First-principles data

Li4CoPtO6 [C2] was studied in r2SCAN+U, where its ⟨μ<sub>spin</sub>(Co)⟩ including induced moments equals 1 μB.
Within r2SCAN+rVV10, triclinic C<sub>10</sub>H<sub>23</sub>N<sub>2</sub>O<sub>2</sub>PS<sub>2</sub> [No. 2] is found to have an average electron effective mass of 9.60 m_e.
monoclinic K<sub>2</sub>WO<sub>2</sub>F<sub>4</sub> [No. 12] was studied in r2SCAN shifted to the HSE06 gap, where its optical absorption edge at 1 μm⁻¹ (direct transitions only) equals 4.31 eV, its calculated absorption onset relative to the band gap equals 0.13 eV, its optical absorption edge at 10 μm⁻¹ (direct transitions only) equals 5.85 eV, its linear absorption coefficient (direct transitions, 589 nm) equals 0.00 per μm and its ideal solar cell efficiency for a 0.5 μm thick absorber with direct absorption only equals 0.0 %.
Within r2SCAN, BaAgZrF7 [Pnma] is found to have a hole effective mass along [010] of 17 m_e.
Within HSE06 with spin–orbit coupling, rhombohedral BiSb<sub>3</sub>Te<sub>6</sub> [No. 160] is found to have an intrinsic S at T = 600 K (DOS scattering model) of -84 μV K⁻¹ and an intrinsic S at T = 900 K (DOS scattering model) of -78 μV K⁻¹.
cubic Zr<sub>6</sub>Sn<sub>2</sub>C [No. 225] was studied in r2SCAN, where its occupation n_2p per C atom equals 3.2 and its mean energy of the filled carbon 2p states measured from the Fermi level equals -3.55 eV.
Within r2SCAN, hexagonal YAu<sub>4</sub>Sn [No. 191] is found to have an unscreened Drude plasma energy of 5.63 eV, a lowest of the three principal unscreened plasma energies of 4.20 eV, a first (lowest) plasmon energy of 11.43 eV, a localised surface plasmon Q factor (−ε<sub>1</sub>/ε<sub>2</sub>) for 633 nm light of 0.95, a percentage of solar radiation absorbed by an opaque slab of 27 % and a luminous transmittance T<sub>lum</sub> for a 10 nm thin film of 27 %.
Within r2SCAN, orthorhombic CaCo<sub>2</sub>Ga<sub>5</sub> [No. 71] is found to have an ω<sub>p</sub> of 4.11 eV, a r.m.s. Fermi speed of 4.29 ×10⁵ m/s, a figure of merit ρ<sub>0λ</sub> of 13.0 ×10⁻¹⁶ Ω m², a minimum plasma frequency of 3.70 eV, a plasma frequency along the direction where it is highest of 4.76 eV and a ρλ product along the best axis of 10.2 ×10⁻¹⁶ Ω m².
tetragonal CaPtGa<sub>6</sub> [No. 123] was studied in r2SCAN (remark: metallic, and in good metals electrons carry most of the heat), where its Wiedemann–Franz estimate of κ<sub>e</sub> at T = 300 K equals 39 W/m·K, its bulk-to-shear modulus ratio equals 2.96, its longitudinal sound velocity equals 4.03 km/s, its sound velocity v<sub>T</sub> (shear mode) equals 1.94 km/s, its average elastic wave velocity v<sub>m</sub> equals 2.18 km/s, its Debye temperature θ<sub>D</sub> equals 245 K and its minimum lattice contribution to the thermal conductivity equals 0.62 W/m·K.
Within PBEsol, Ag2InSnSb2 [R3m] (-1.5% uniaxial strain along [0001]) is found to have a min. optical phonon freq. at Γ (imag. as negative) of 34.79 cm⁻¹.
tetragonal Bi<sub>2</sub>OSe<sub>2</sub> [No. 129] was studied in r2SCAN+D4, where its exfoliation energy equals 30.2 meV/Å^2 and its exfoliation energy excluding the vdW contribution equals 16.36 meV/Å^2.
Within r2SCAN, trirutile zinc tantalate (temp. 300 K) is found to have a κ<sub>L</sub> along a of 4.6 W/m·K, a κ<sub>L</sub>,b of 4.6 W/m·K and a κ<sub>L</sub> along c of 4.1 W/m·K.
Within r2SCAN, the (001) surface of orthorhombic YZr<sub>5</sub>Zn<sub>6</sub> [No. 71] (7.1 Å slab) is found to have a nearest-neighbor distance averaged over all atoms of 2.871 Å, a z<sub>max</sub> − z<sub>min</sub> of the slab's atomic positions of 4.934 Å and a minimum nearest-neighbour distance of 2.786 Å.
Within r2SCAN, orthorhombic Zr<sub>3</sub>Ru<sub>4</sub>Al [No. 47] is found to have a mean imaginary dielectric constant ε₂ due to interband transitions at wavelengths of 800 to 2500 nm of 21.
Within r2SCAN+U+rVV10, orthorhombic chromium diiodide is found to have a hole effective mass along [010] of 1.2 m_e, a c-axis hole effective mass of 4.6 m_e and a m<sub>h</sub>* along a of 5.7 m_e.
orthorhombic BaHo<sub>2</sub>S<sub>4</sub> [No. 62] was studied in r2SCAN+rVV10, where its stiffness matrix element C<sub>11</sub> equals 105 GPa, its stiffness matrix element C<sub>12</sub> equals 38.6 GPa, its stiffness matrix element C<sub>13</sub> equals 42.3 GPa, its stiffness matrix element C<sub>22</sub> equals 129 GPa, its stiffness matrix element C<sub>23</sub> equals 51.9 GPa and its stiffness matrix element C<sub>33</sub> equals 120 GPa.
rhombohedral ordered In<sub>0.5</sub>Ga<sub>0.5</sub>P<sub>0.5</sub>As<sub>0.5</sub> [No. 160] was studied in HSE06, where its min. optical phonon freq. at Γ (imag. as negative) equals 45.11 cm⁻¹.
Within PBEsol with spin–orbit coupling, Pt3Si [C2/m] is found to have an energy below which phonons contribute half of the electrical resistivity at 77 K of 11 meV.
Within r2SCAN, the (102) surface of famatinite Cu<sub>3</sub>SbS<sub>4</sub> (outermost layer S, subsurface Cu<sub>3</sub>SbS<sub>2</sub>) is found to have a surface energy γ of 0.32 J/m2.
CoAu5 [C2/m] was studied in EAM (force field) (remark: without LO-TO splitting), where its highest-frequency Γ mode without LO–TO splitting equals 176 cm⁻¹.
hexagonal Y<sub>3</sub>Mg<sub>3</sub>Rh<sub>2</sub>Ir [No. 189] was studied in r2SCAN, where its Y 4d partial density of states at the Fermi level per eV per Y atom equals 0.67, its Rh 4d partial density of states at the Fermi level per eV per Rh atom equals 0.30 and its Ir 5d partial density of states at the Fermi level per eV per Ir atom equals 0.25.
Within PBEsol, rhombohedral BeCd<sub>3</sub>S<sub>2</sub>Se<sub>2</sub> [No. 160] (biaxially strained by +1% in the (10-10) plane, cell otherwise fixed) is found to have an energy relative to the unstrained structure of 2.068 meV/atom and a mean biaxial stress (tension positive) of 1.381 GPa.
Within r2SCAN, tetragonal Zr<sub>4</sub>Ir [No. 87] is found to have a mass density of 8.87 g/cm^3, a formation energy with respect to competing phases of 60 meV/atom, a cohesive energy per atom of 6.36 eV atom⁻¹ and a Fermi-level density of states of 1.03 per eV per atom.
Within PBEsol+DMFT at 600 K with a fixed double counting, WMn3Al4Si4 [C2/m] is found to have a share of the density of states projected onto magnetic ions at the poorer gap edge in dynamical mean-field theory (0 if there is no gap or a wide band sets it) of 0.00 %.